{"formula": "Ca3Rh6Sn5", "sg": "Pmmn", "xc": "r2SCAN", "DOS at the Fermi level [per eV per atom]": 0.34}
{"formula": "K1 O2 Sc1", "sg": "#194", "xc": "HSE06", "atomic volume [A^3/atom]": 13.7}
{"formula": "Bi6 O8 S1", "sg": "#148", "xc": "r2SCAN", "hole effective mass m_h* in the (001) plane [m₀]": 2.0, "effective mass of holes in the c direction [m₀]": 2.3}
{"formula": "Pm-3m Sr3BiN(110) on F-43m InP(110)", "xc": "r²SCAN+rVV10", "ideal work of separation [J/m2]": 0.649, "shortest interfacial contact distance [Å]": 2.89, "dipole potential step across the interface [eV]": -2.39}
{"formula": "YInTe2", "sg": "Pmmn", "xc": "r²SCAN+rVV10 shifted to the HSE06 gap", "calculated absorption onset energy minus bandgap [eV]": 0.96, "photon energy at which the direct absorption coefficient reaches 10 μm⁻¹ [eV]": 2.05, "coefficient of direct absorption for 589 nm light [per μm]": 14, "limiting efficiency of a 0.5-micrometre-thick solar cell based on the direct absorption spectrum [%]": 3.1}
{"formula": "Pb2Eu2O7", "sg": "Fd-3m", "xc": "r2SCAN", "formation energy [eV per atom]": -2.04}
{"formula": "Bi1 In2 S4", "sg": "#74", "xc": "HSE06 with spin–orbit coupling", "intrinsic c-axis conductivity normalised by the relaxation time τ at 300 K [×10¹⁸ per Ω m s]": 180, "intrinsic c-axis conductivity normalised by the relaxation time τ at 600 K [×10¹⁸ per Ω m s]": 180, "intrinsic c-axis conductivity normalised by the relaxation time τ at 900 K [×10¹⁸ per Ω m s]": 180}
{"formula": "KCdPdCl6", "sg": "C2", "xc": "r²SCAN+rVV10", "energy above the convex hull [meV/atom]": 64, "cohesive energy per atom [eV per atom]": 2.88, "mass density [g/cm³]": 3.16}